First-principles data

r2SCAN predicts that triclinic SrTaSO7 (space group P1, No. 1) has a unit cell volume (Z = 8) of 1070 Å³. r2SCAN predicts that tetragonal Au4In2SnSb (space group I4/mmm, No. 139) has a unit cell volume of 368.1 Å³ and a number of atoms in the cell of 16. r2SCAN predicts that cubic Ta (elemental tantalum) (space group Im-3m, No. 229) has a unit cell volume (2 atoms) of 36.29 Å³ and a volume per atom of 18.14 Å³. r2SCAN gives monoclinic Li3TaO4 (trilithium tantalate) (space group P2/c, No. 13) a unit cell volume (48 atoms) of 446.4 Å³. SCAN+rVV10 gives cubic Mo3Bi (space group Pm-3n, No. 223) a unit cell volume of 136.6 Å³ and a number of formula units Z of 2. r2SCAN predicts that CsAcGeSe4 (space group P21) has a unit cell volume (Z = 2) of 482.6 Å³. PBE predicts that monoclinic CsBiO2 (space group C2/c, No. 15) has a unit cell volume (Z = 4) of 419.8 Å³. vdW-DF2 gives monoclinic YScGe2 (space group Pm, No. 6) a unit cell volume of 91.06 Å³ and a number of formula units Z of 1. PET-OMat-S (machine-learned potential) predicts that LaPt2In2B (space group P4/mmm) has a unit cell volume (Z = 1) of 120.4 Å³. PBE+D3(BJ) predicts that monoclinic Mg6P2SbAs (space group C2/m, No. 12) has a unit cell volume of 457.1 Å³ and a number of formula units Z of 2. r2SCAN gives cubic HfMn (space group Pm-3m, No. 221) a unit cell volume of 35.68 Å³, a number of atoms in the cell of 2 and a volume per atom of 17.84 Å³. r2SCAN+rVV10 gives monoclinic YAu3S3 (space group P2/c, No. 13) a unit cell volume of 333.1 Å³ and a number of formula units Z of 2. PBEsol predicts that tetragonal Pt6ZnSn (space group P4/mmm, No. 123) has a unit cell volume (Z = 1) of 122.9 Å³ and a volume per atom of 15.36 Å³. r2SCAN predicts that cubic CoNi6Al (space group Fm-3m, No. 225) has a unit cell volume (Z = 4) of 345.9 Å³. HSE06 gives tetragonal WAs (space group I41md, No. 109) a unit cell volume (8 atoms) of 127.9 Å³. PET-OMat-S (machine-learned potential) gives tetragonal Sr2CaBN3 (space group P4/mmm, No. 123) a unit cell volume of 117.5 Å³, a number of formula units Z of 1 and a volume per atom of 16.78 Å³.